First-principles data

1. Cs4Mn3F13 (P4/mmm): r²SCAN total spin moment 12.0 μB/formula unit
2. Zr11VO24 (P1): r²SCAN+U (remark: the magnetic order is undecided) total spin moment 1.00 μB/formula unit
3. OsInO4 (P21/c): PBEsol+SOC total spin moment 0.26 μB/formula unit
4. Ba2FeWO8 (#82): r²SCAN total spin moment 0.00 μB/formula unit
5. MoCl3 (#155): r²SCAN+U+rVV10 total spin moment 0.00 μB/formula unit
6. Ti2CdC MAX phase: GGA-PBEsol total spin moment 0.00 μB/formula unit
7. Ti4Ge3Si (#11): r²SCAN total spin moment 0.00 μB/formula unit
8. WRe2O6 (#136): r²SCAN total spin moment 0.00 μB/formula unit
9. TiPt2Al7 (I4/mmm): r²SCAN total spin moment 0.00 μB/formula unit
10. IrTeI (#62): r²SCAN+D4 total spin moment 0.00 μB/formula unit
11. MnTcI2Cl4 (#5): r²SCAN+U total spin moment 0.00 μB/formula unit
12. FeCoPtNi (#47): SCAN total spin moment 6.14 μB/formula unit
13. RuMnTe4 (#10): r²SCAN+rVV10 (remark: other calculations of this phase find no net moment) total spin moment 3.11 μB/formula unit
14. Sc2IrCrO8 (#65): MS-B86bl (remark: other calculations of this phase find no net moment) total spin moment 2.97 μB/formula unit
15. AgAuSe (C2/m): r²SCAN total spin moment 0.00 μB/formula unit
16. CdPtW3Se12 (#149): HSE06+D3 total spin moment 0.00 μB/formula unit
17. FePt2Ni (#123): r²SCAN total spin moment 5.15 μB/formula unit
18. GeTe2 (#140): r²SCAN+rVV10 total spin moment 0.00 μB/formula unit
19. YRuO3 (Pnma): GGA-PBEsol (remark: other calculations of this phase find no net moment) total spin moment 0.92 μB/formula unit
20. dwornikite (NiSO4·H2O): HSE06+D3 (remark: D3 may have made this false; in its own antiferromagnetic order) total spin moment 0.00 μB/formula unit
21. Lu2SbCl2 (P-3m1): r²SCAN+rVV10 total spin moment 0.00 μB/formula unit
22. InFeNAs (R3m): r²SCAN (remark: doubtful; another spin order may be lower) total spin moment 1.66 μB/formula unit
23. Na9Ca3O4 (R-3m): r²SCAN total spin moment 0.00 μB/formula unit
24. Lu10Mn12AlC18 (#217): r²SCAN total spin moment 0.00 μB/formula unit